| crystal | space group | functional | result |
|---|---|---|---|
| monoclinic Li2Ag2SeS | Pm | vdW-DF-C09 | conventional cell volume 112.8 Å³; number of formula units Z 1 |
| orthorhombic V2Si3Ge | Amm2 | GGA-PBEsol | conventional cell volume 156.5 Å³; number of formula units Z 2; volume per atom 13.04 Å³ |
| orthorhombic Zr4VMo5Ir2 | Amm2 | GGA-PBEsol | conventional cell volume (24 atoms) 411.5 Å³ |
| Pd2NBr | P42 | GGA-PBE | conventional cell volume (16 atoms) 331.4 Å³; volume per atom 20.71 Å³ |
| rhombohedral Sc4Ni2IrZn | R-3m | r²SCAN | conventional cell volume (hexagonal axes, 24 atoms) 398.2 Å³ |
| orthorhombic Er2LuC2 | Fddd | r²SCAN | conventional cell volume (80 atoms) 1526 Å³; volume per atom 19.08 Å³ |
| WHfMo2S8 | P-6m2 | rVV10 | conventional cell volume (12 atoms) 233.6 Å³; volume per atom 19.47 Å³ |
| PbSb2O6 | R3 | GGA-PBE | conventional cell volume (hexagonal axes) 433.7 Å³; number of formula units Z 3 |
| VReGe2As2 | P21/m | r²SCAN | conventional cell volume (12 atoms) 193.1 Å³ |
| AuSn2 | Pnnm | AM05 | conventional cell volume 147.8 Å³; number of atoms in the cell 6 |
| TiWMoNi | F-43m | r²SCAN | conventional cell volume (16 atoms) 232.1 Å³ |
| chalcopyrite copper gallium telluride | I-42d | HSE | conventional cell volume (Z = 4) 442.2 Å³; volume per atom 27.64 Å³ |
| orthorhombic GdRhBi | Pnma | r²SCAN | conventional cell volume (12 atoms) 273.6 Å³ |
| tetragonal RuPtAl2 | P4/mmm | GGA-PBEsol | conventional cell volume (Z = 1) 54.11 Å³; volume per atom 13.53 Å³ |
| Sb2OS2 | C2/m | GGA-PBEsol | conventional cell volume 423.0 Å³; number of atoms in the cell 20; volume per atom 21.15 Å³ |
| tetragonal CdZn2Te3 | I-4m2 | vdW-DF-C09 | conventional cell volume 372.3 Å³; number of atoms in the cell 12 |
| Co3NiCu3 | R3m | r²SCAN | conventional cell volume (hexagonal axes) 232.5 Å³; number of formula units Z 3 |
| Hf2NiAl8 | P4/mmm | r²SCAN | conventional cell volume 178.3 Å³; number of atoms in the cell 11 |
| tetragonal AsGa2AlP4 | P-4m2 | PET-OMAD-S (machine-learned potential) | conventional cell volume 169.4 Å³; number of formula units Z 1 |
| tetragonal Mg4PdSn | I422 | rMS-RPBEl | conventional cell volume 259.2 Å³; number of formula units Z 2; volume per atom 21.60 Å³ |
| CuGa3 | Immm | r²SCAN | conventional cell volume (Z = 4) 266.7 Å³ |
| tetragonal Hg2PoTe | P4/mmm | r2SCAN+SOC | conventional cell volume 118.9 Å³; number of atoms in the cell 4; volume per atom 29.73 Å³ |
| tetragonal KCo2As2 | I4/mmm | r²SCAN | conventional cell volume 191.2 Å³; number of formula units Z 2 |
| tetragonal MnCdTe2 | P-4m2 | r²SCAN | conventional cell volume 134.3 Å³; number of formula units Z 1; volume per atom 33.58 Å³ |
| tetragonal ScZr4Tl5 | P4/mmm | GGA-PBEsol | conventional cell volume (Z = 1) 218.4 Å³ |
| Bi2SnS4 | R-3m | r²SCAN | conventional cell volume (hexagonal axes) 556.5 Å³; number of atoms in the cell 21 |
| rhombohedral Ga2Al3NAs4 | R3m | GFN1-xTB (tight binding) | conventional cell volume (hexagonal axes) 614.2 Å³; number of atoms in the cell 30; volume per atom 20.47 Å³ |
| rhombohedral Ca4CdSn2 | R-3m | MACE-MPA-0 (machine-learned potential) | conventional cell volume (hexagonal axes) 659.7 Å³; number of formula units Z 3 |
| Rb2CuAuC4 | Pmmm | GGA-PBEsol | conventional cell volume 203.3 Å³; number of atoms in the cell 8 |
| rhombohedral CaSnF6 | R-3 | r²SCAN | conventional cell volume (hexagonal axes) 412.6 Å³; number of atoms in the cell 24 |
| monoclinic CrRhPt | C2/m | r²SCAN | conventional cell volume 167.6 Å³; number of formula units Z 4 |
| orthorhombic Nb3B4 | Immm | SevenNet-l3i5 (machine-learned potential) | conventional cell volume 148.5 Å³; number of formula units Z 2 |